First-principles data

[r2SCAN+D3(BJ)] MgRh5 (P-62m, No. 189): unit cell volume (6 atoms) = 83.15 Å³
[PBEsol] Hf4Zr2CoBi2 (Amm2): unit cell volume (18 atoms) = 377.6 Å³, volume per atom = 20.98 Å³
[BLYP] YPt5 (F-43m, No. 216): unit cell volume = 452.2 Å³, number of formula units Z = 4
[GFN1-xTB (tight binding)] InAl2As3 (Cm, No. 8): unit cell volume = 273.5 Å³, number of formula units Z = 2
[PBEsol] PtAuNi2Si4 (Pm, No. 6): unit cell volume = 110.7 Å³, number of formula units Z = 1
[r2SCAN] ZrRhGe (Pnma, No. 62): unit cell volume (Z = 4) = 200.5 Å³
[SevenNet-0 (machine-learned potential)] NaIrSi3 (I4mm) (remark: doubtful: it relaxed to a cell whose proportions differ from the given one's by over 8%): unit cell volume = 172.9 Å³, number of formula units Z = 2
[r2SCAN+rVV10] HgAu3I3 (C2/m, No. 12): unit cell volume = 881.4 Å³, number of atoms in the cell = 28
[vdW-DF-cx] V3Ag (Cmmm): unit cell volume (Z = 2) = 112.6 Å³
[r2SCAN+rVV10] KAs4O6I (P6/mmm, No. 191): unit cell volume = 217.2 Å³, number of atoms in the cell = 12
[r2SCAN] CaCu2SiS4 (I-42m, No. 121): unit cell volume = 313.3 Å³, number of atoms in the cell = 16
[r2SCAN] LiCuCdF6 (P-31c): unit cell volume = 209.7 Å³, number of formula units Z = 2
[PBEsol] Ba4PdCuZn2 (P-6m2, No. 187): unit cell volume (8 atoms) = 284.3 Å³, volume per atom = 35.54 Å³
[PBEsol] Mg2CdY3Cu3 (Amm2, No. 38): unit cell volume (18 atoms) = 367.1 Å³, volume per atom = 20.39 Å³
[r2SCAN] K2TaNbO6 (P-1): unit cell volume = 325.0 Å³, number of atoms in the cell = 20
[PBE+D3(BJ)] TaPtS4 (P2/m, No. 10): unit cell volume (6 atoms) = 114.5 Å³, volume per atom = 19.09 Å³
[r2SCAN] HfTi3Rh4Si4 (Pm, No. 6): unit cell volume = 176.0 Å³, number of atoms in the cell = 12
[MACE-MPA-0 (machine-learned potential)] SrCaSc2N2O2 (Pm): unit cell volume = 135.8 Å³, number of formula units Z = 1
[PBEsol] TaPd2 (Fmmm) (remark: doubtful: it relaxed to a cell whose proportions differ from the given one's by over 8%): unit cell volume = 186.3 Å³, number of formula units Z = 4, volume per atom = 15.53 Å³
[r2SCAN-L] Ca3PClIBr (Pmmm, No. 47): unit cell volume (Z = 1) = 204.4 Å³, volume per atom = 29.20 Å³
[r2SCAN] Ti5Sn3H8 (P4/mmm): unit cell volume = 181.1 Å³, number of formula units Z = 1
[r2SCAN+rVV10] TiIn3 (I4/mmm, No. 139): unit cell volume = 166.4 Å³, number of formula units Z = 2, volume per atom = 20.80 Å³
[LDA] Hg3Zn4S7 (I-4m2, No. 119): unit cell volume = 586.1 Å³, number of atoms in the cell = 28
[MACE-MPA-0 (machine-learned potential)] FeRh4AgGa2 (P4/mmm, No. 123): unit cell volume = 115.7 Å³, number of formula units Z = 1, volume per atom = 14.46 Å³
[r2SCAN] KScBi2O6 (R3, No. 146): unit cell volume (hexagonal axes, Z = 3) = 451.1 Å³
[SevenNet-l3i5 (machine-learned potential)] Si2GeSn (Pmm2): unit cell volume = 97.87 Å³, number of formula units Z = 1
[r2SCAN] LuAl2CNO (R-3m, No. 166): unit cell volume (hexagonal axes) = 425.9 Å³, number of atoms in the cell = 36, volume per atom = 11.83 Å³
[r2SCAN+rVV10] tin diselenide (Pnma, No. 62): unit cell volume (Z = 12) = 944.3 Å³
[r2SCAN] NaMn(SO4)F (C2/c, No. 15): unit cell volume = 396.2 Å³, number of atoms in the cell = 32, volume per atom = 12.38 Å³
[r2SCAN] Pb3Hg5S8 (P3m1): unit cell volume (Z = 1) = 468.7 Å³, volume per atom = 29.29 Å³
[r2SCAN] V3CP (Pnma, No. 62): unit cell volume = 226.6 Å³, number of atoms in the cell = 20
[WC] KMg3ZnAsO3 (Amm2, No. 38): unit cell volume = 312.0 Å³, number of formula units Z = 2, volume per atom = 17.34 Å³